Computed values

Q: What does r2SCAN meta-GGA give for TaNb$_4$C$_4$ (space group I4/m)?
A: The states at Fermi level with spin-orbit coupling is 0.34 per eV per atom and the cohesive energy with spin-orbit coupling is 7.70 eV/atom.

Task: estimate the DFT-LDA result for Nb5Ge (space group P-62m).
Answer: density of states within about 0.2 eV of the Fermi level 0.953 states/eV per atom

Task: estimate the r2SCAN meta-GGA result for YInGaSn (space group Pmmm).
Answer: permittivity at 633 nm (ε1) -14 and permittivity at 633 nm (ε2) 29

Q: What does r²SCAN+U give for NaCaCeCl$_6$ (space group P$\bar{3}$1c)?
A: The other spins edge below the valence band top is 1.96 eV and the other spins edge above the conduction band bottom is 0.81 eV.

Q: What does r²SCAN with HSE06 band edges give for S incorporated on the F sublattice in KBOF$_2$ (space group P2$_1$/c) (Wyck. 4e, frac. coords [0.09, 0.72, 0.37])?
A: The transition level above valence band (0/-1) is 3.85 eV and the transition level below conduction band (0/-1) is 4.26 eV.

Task: estimate the r2SCAN meta-GGA result for Sr$_3$TeO$_4$I$_2$ (space group Amm2).
Answer: bulk modulus 37 GPa

Task: estimate the GGA-PBEsol result for Sc$_2$Ga$_5$O$_{10}$ (space group R$\bar{3}$m).
Answer: density 5.17 g/cm³, energy above competing phases 87 meV/atom and states at Fermi level 0.07 per eV per atom

Task: estimate the r²SCAN + SOC result for SrGa$_2$Te$_4$ (space group Cccm) (remark: The undoped crystal's own electrons and holes change the coefficient by 10 μV/K or more up to 10¹⁸ per cm³ at 600 K and up to 10¹⁹ at 900 K, and the second set's often at heavier doping and lower temperature too. Those values, of which some even have their sign reversed, hang on the gap, and on giving electrons and holes the same relaxation time. r2SCAN usually makes a gap too narrow. HSE06 gives these bands a gap of 0.85 eV).
Answer: undoped conductivity over relaxation time (a, 300 K) 7.4e-05 ×10¹⁸ per Ω m s, undoped conductivity over relaxation time (a, 600 K) 0.031 ×10¹⁸ per Ω m s, undoped conductivity over relaxation time (a, 900 K) 0.30 ×10¹⁸ per Ω m s, undoped conductivity over relaxation time (b, 300 K) 4.8e-05 ×10¹⁸ per Ω m s, undoped conductivity over relaxation time (b, 600 K) 0.024 ×10¹⁸ per Ω m s and undoped conductivity over relaxation time (b, 900 K) 0.24 ×10¹⁸ per Ω m s

Q: What does r2SCAN meta-GGA give for Ca$_2$PtGa$_2$ (space group C2/m) (remark: metallic, and in good metals electrons carry most of the heat)?
A: The bulk over shear modulus is 2.31, the longitudinal sound speed is 3.80 km/s, the transverse sound speed is 1.99 km/s, the mean sound speed is 2.23 km/s, the Debye temperature is 235 K and the minimum lattice thermal conductivity is 0.54 W/(m K).

Task: estimate the HSE06 hybrid DFT result for NaBaScWO$_6$ (space group F$\bar{4}$3m).
Answer: volume 13 Å³ per atom

Task: estimate the r2SCAN meta-GGA result for Al incorporated on the Ga sublattice (5-fold site) in PuGa$_6$ (space group P4/nbm) (1/24 substitution) (remark: not the ground state).
Answer: density of states within about 0.4 eV of the Fermi level 0.586 states/eV per atom, spin polarisation near the Fermi level 55.43 %, net spin moment of the cell 22.12 μB and largest spin moment on one atom 5.080 μB

Q: What does r2SCAN meta-GGA give for RhPtIn$_2$ (space group P4/mmm)?
A: The field gradient's asymmetry (Rh) is 0.00, the field gradient Vzz (In) is 1.97 ×10²¹ V/m², the field gradient's asymmetry (In) is 0.00, the quadrupole coupling size (In) is 36.7 MHz and the highest NQR line (In) is 6.12 MHz.

Task: estimate the r2SCAN meta-GGA result for CsVOF$_4$ (space group Pnma).
Answer: nearest neighbours (V–O) 1.58 Å, nearest neighbours (V–F) 1.79 Å and nearest neighbours (Cs–F) 3.01 Å

Task: estimate the r²SCAN-L result for MoAuAl (space group I4mm).
Answer: volume 16 Å³ per atom

Task: estimate the r2SCAN meta-GGA result for Sr3Zn8In3 (space group Immm).
Answer: colour CIELAB (L*) 88, colour CIELAB (a*) -1, colour CIELAB (b*) 2 and colour CIELAB (C*) 2

Task: estimate the r2SCAN meta-GGA result for SnSi2O6 (space group C2/c) (at 300 K).
Answer: median free path (heat carriers) 74 nm, median speed (heat carriers) 3.5 km/s and median lifetime (heat carriers) 19 ps